- 8H-zinc sulfide, valence-band holes: r2SCAN+SOC Seebeck coefficient at 300 K (doping 1e+18 per cm³) 560 μV/K, Seebeck coefficient at 300 K (doping 1e+20 per cm³) 183 μV/K, Seebeck coefficient at 300 K (doping 1e+21 per cm³) 65 μV/K
- Sr(PF6)F (space group P-1), electrons in the conduction band: r2SCAN+SOC Seebeck coefficient at 300 K (doping 1e+18 per cm³) -430 μV/K, Seebeck coefficient at 300 K (doping 1e+19 per cm³) -237 μV/K, Seebeck coefficient at 300 K (doping 1e+20 per cm³) -83 μV/K